Compound; Symmetry; Method; Result
NiSb2; Pnnm; DFT (r2SCAN); cell volume V (6 atoms) 126.8 Å³
Cd2Mg4S5Se; #160; r2SCAN+D3(BJ); "unit cell volume (hexagonal axes) 855.5 Å³; number of atoms in the cell 36; volume per atom 23.76 Å³"
Sc2InN3; #164; MACE-MPA-0 (machine-learned potential); "cell volume V 72.03 Å³; number of formula units Z 1"
HfZrTi2Pd4Cu4Al4; #121; PET-MAD-S 1.6 (machine-learned potential); "unit cell volume 478.2 Å³; number of atoms in the cell 32"
Cs3As2Cl9; #164; r2SCAN+rVV10; "unit cell volume 412.9 Å³; number of atoms in the cell 14"
BiOF; Pnma; r2SCAN+D4; "volume of the unit cell 172.6 Å³; number of atoms in the cell 12"
Na(H3PO4)(HSO4); #4; r2SCAN+rVV10; "conventional cell volume 306.3 Å³; number of formula units Z 2"
Ba4PbBi3O12; R-3; r2SCAN+rVV10; "cell volume (hexagonal axes, 60 atoms) 972.6 Å³; volume per atom 16.21 Å³"
BiInSe3; R3m; HSE06+D3; conventional cell volume (hexagonal axes, Z = 3) 409.9 Å³
hexagonal close-packed zirconium; -; vdW-DF-cx; "cell volume 45.10 Å³; number of atoms in the cell 2"
La3Hg; I4/mmm; DFT-PBEsol; "unit cell volume 235.9 Å³; number of atoms in the cell 8"
Pt6B; C2/c; DFT (r2SCAN); cell volume V (Z = 4) 402.4 Å³
CdAl2Te4; #227; SCAN; "volume of the unit cell (Z = 8) 1633 Å³; volume per atom 29.15 Å³"
AlY; #221; PET-MAD-S 1.6 (machine-learned potential); volume of the unit cell (Z = 1) 46.87 Å³
TiIr2Al; P4/mmm; MACE-MPA-0 (machine-learned potential); "cell volume 58.00 Å³; number of atoms in the cell 4"
Ta3Sn; #194; DFT-PBEsol; "unit cell volume (8 atoms) 147.4 Å³; volume per atom 18.43 Å³"
ScAlWO6; #163; MACE-MPA-0 (machine-learned potential); volume of the unit cell (18 atoms) 201.7 Å³
Ti3MoIr; #63; DFT-PBEsol; "volume of the unit cell (Z = 4) 301.2 Å³; volume per atom 15.06 Å³"
MnNbO3; #148; DFT (r2SCAN); "unit cell volume (hexagonal axes) 346.8 Å³; number of atoms in the cell 30"
L12 Fe3Ge; -; BEEF-vdW; "conventional cell volume 48.68 Å³; number of atoms in the cell 4"
MnGeO3 (manganese metagermanate); #204; DFT (r2SCAN); "cell volume (40 atoms) 391.6 Å³; volume per atom 9.790 Å³"
YSc2Ga3N6; #164; rMS-RPBEl; volume of the conventional unit cell (12 atoms) 133.9 Å³
Na2TaNbO6; #148; SevenNet-0 (machine-learned potential); volume of the conventional unit cell (hexagonal axes, 30 atoms) 369.4 Å³
Cs2KInI6; #225; DFT (r2SCAN); "volume of the unit cell (Z = 4) 1952 Å³; volume per atom 48.81 Å³"
GeBi2Te4; #119; AM05; unit-cell volume (Z = 2) 457.5 Å³
Cr5W4; #164; DFT-PBEsol; "cell volume 119.3 Å³; number of atoms in the cell 9; volume per atom 13.26 Å³"
Be2VN3; #9; DFT (r2SCAN); "unit cell volume 209.3 Å³; number of formula units Z 4"
TaPbS2; #194; PET-OMAD-S (machine-learned potential); "cell volume (8 atoms) 170.1 Å³; volume per atom 21.27 Å³"
SiGe3; #156; DFT (LDA); unit cell volume (8 atoms) 171.4 Å³
C22H15I2O6P; #1; r2SCAN+D3(BJ); "volume of the conventional unit cell 540.6 Å³; number of formula units Z 1"
ScInSi2Te6; R3; r2SCAN+rVV10; unit cell volume (hexagonal axes, Z = 3) 932.4 Å³
HgCdTeSe; R3m; HSE06+D3; "volume of the conventional unit cell (hexagonal axes, 12 atoms) 367.2 Å³; volume per atom 30.60 Å³"